First-principles data

| Crystal | Space group | Method | Result |
|---|---|---|---|
| CuCoIrO6 | P-1 | r²SCAN+U | g(EF) 0.45 per eV per atom |
| CsCdVBr6 | C2 | r²SCAN+U+rVV10 | first-neighbor distance r(V–Br) 2.54 angstrom; first-neighbor distance r(Cd–Br) 2.75 angstrom; first-neighbor distance r(Cs–Br) 3.55 angstrom |